DFT results

According to r2SCAN meta-GGA, a (100) slab of orthorhombic CaIrSn2 (No. 63) (outermost layer CaIrSn2, subsurface CaIrSn2) has an E_vac − EF of 4.1 eV. At the r2SCAN meta-GGA level, Ni2VGa (Fm-3m) shows a formation enthalpy of -0.3 eV per atom. According to AM05, CsNaS2 (Imm2) has a V/N of 36 Å3/atom. At the r2SCAN meta-GGA level, cubic Li4BaCu3F12 (No. 204) shows a hole effective density of states (Nv) at 300 K of 2e+21 cm⁻³, a splitting between the top valence band and the next same-spin band of 0.00 eV and a ΔE to VB top of opposite spin of 0.26 eV. At the r2SCAN+rVV10 level, orthorhombic In5P3Te3 (No. 25) shows an average Bader charge of In of 0.89 e, an average Bader charge of P of -0.95 e and an average Bader charge of Te of -0.54 e. At the r2SCAN meta-GGA level, ZrTa5C6 (C2/m) shows a V/N of 11 Å3/atom. At the HSE06 hybrid DFT level, Va_Mg in rhombohedral Mg4ZnSe5 (No. 160) (site 3a at 0 0 0.4) shows a transition level ε(-2/-1) measured from the VBM of 1.39 eV and a transition level ε(-2/-1) measured down from the CBM of 1.66 eV. At the r2SCAN meta-GGA level, monoclinic LiNb13O33 (No. 12) shows a K of 163 GPa. At the r2SCAN+rVV10 level, triclinic BaAg2SiTeS3 (No. 1) shows a tellurium electric field gradient (Vzz) of 32.5 ×10²¹ V/m² and a (Vxx − Vyy)/Vzz at the Te site of 0.97. At the AM05 level, Ga7N2P5 (I-4m2) (remark: doubtful: it includes the strain energy of another functional's geometry) shows a formation enthalpy of -0.3 eV per atom. At the r2SCAN meta-GGA level, tetragonal Ti2Ga5Ge (No. 134) shows a V/N of 15 Å3/atom. At the r2SCAN meta-GGA level, orthorhombic MnSn2S4 (No. 74) shows a Mn 3d projected DOS at the Fermi level (states/eV per Mn atom) of 0.36, a Sn 5s projected DOS at the Fermi level (states/eV per Sn atom) of 0.26, a Sn 5p projected DOS at the Fermi level (states/eV per Sn atom) of 0.060 and a S 3p projected DOS at the Fermi level (states/eV per S atom) of 0.34.